DFT results

1. MnAu3 [P63/mmc], (0001) surface, 9.4 Å film: r²SCAN (remark: not the ground state) magnetic moment 1.17 μB/atom